Calculated properties

r²SCAN gives InGa2AlO6 (C2/c) an average volume of indium atoms by Bader partitioning of 11.3 Å^3, an average volume of gallium atoms by Bader partitioning of 8.6 Å^3, an average volume of aluminum atoms by Bader partitioning of 3.3 Å^3 and an average volume of oxygen atoms by Bader partitioning of 13.0 Å^3.
r²SCAN gives HfV5Mo6 (Immm) an average volume of hafnium atoms by Bader partitioning of 13.6 Å^3, an average volume of vanadium atoms by Bader partitioning of 11.0 Å^3 and an average volume of molybdenum atoms by Bader partitioning of 18.3 Å^3.
r²SCAN gives YCuW2O8 (P-1) an average volume of yttrium atoms by Bader partitioning of 12.8 Å^3, an average volume of copper atoms by Bader partitioning of 13.8 Å^3, an average volume of tungsten atoms by Bader partitioning of 9.2 Å^3 and an average volume of oxygen atoms by Bader partitioning of 13.7 Å^3.
r²SCAN predicts that Rh2AuSi (P4/mmm) has an average volume of rhodium atoms by Bader partitioning of 15.2 Å^3, an average volume of gold atoms by Bader partitioning of 17.8 Å^3 and an average volume of silicon atoms by Bader partitioning of 8.4 Å^3.
r²SCAN predicts that CaAsS3 (P21/c) has an average volume of calcium atoms by Bader partitioning of 14.3 Å^3, an average volume of arsenic atoms by Bader partitioning of 14.8 Å^3 and an average volume of sulfur atoms by Bader partitioning of 29.5 Å^3.
r²SCAN predicts that RhHf2N2 (I4/mmm) has an average volume of rhodium atoms by Bader partitioning of 17.9 Å^3, an average volume of hafnium atoms by Bader partitioning of 10.9 Å^3 and an average volume of nitrogen atoms by Bader partitioning of 10.8 Å^3.
r²SCAN predicts that VPd9Zn2 (P4/mmm) has an average volume of vanadium atoms by Bader partitioning of 9.8 Å^3, an average volume of palladium atoms by Bader partitioning of 15.7 Å^3 and an average volume of zinc atoms by Bader partitioning of 11.3 Å^3.
r²SCAN gives Ba3Pd4Sn4 (Immm) an average volume of barium atoms by Bader partitioning of 27.7 Å^3, an average volume of palladium atoms by Bader partitioning of 27.1 Å^3 and an average volume of tin atoms by Bader partitioning of 28.0 Å^3.